| formula | symmetry | functional | result |
|---|---|---|---|
| PrSbTe | P4/nmm | r²SCAN+rVV10 | theoretical density 7.15 g/cm³ |
| Hf2Ru3Ga2 | C2/m | DFT-r2SCAN | optical absorption per unit volume of a small spherical particle in water between 400 and 700 nm 9.6 μm²/μm³; optical absorption per unit volume of a small spherical particle in water between 700 and 1350 nm 4.9 μm²/μm³ |
| ScPaSe4 | C2/m | r²SCAN+SOC | spin-orbit-induced spin splitting in the valence band 0.00 meV; valence-band linear Rashba/Dresselhaus spin-splitting coefficient 0.00 eV Å; conduction band spin-splitting energy 0.00 meV; CB spin-splitting coefficient α 0.00 eV Å |
| LiY2Ti2O5S2 | Immm | Meep, on r²SCAN | dense-line contrast of the mask 97.4 %; mask-induced best-focus difference between two pitches 5.1 nm |